Crystal & Symmetry & Functional & Result \\
\hline
Zr$_4$O$_4$TeS$_3$ & I4mm, tetragonal & rev-vdW-DF2 & unit cell volume 398.6 Å³; number of atoms in the cell 24 \\
Ba2InPO6 & P4/mmm & PBE & unit cell volume (Z = 1) 138.0 Å³ \\
Th$_4$C$_3$As & R$\bar{3}$m, rhombohedral & PBEsol & unit cell volume (hexagonal axes) 492.2 Å³; number of formula units Z 3 \\
CdGeIn$_2$O$_5$ & P3m1, trigonal & LDA & unit cell volume 114.8 Å³; number of formula units Z 1 \\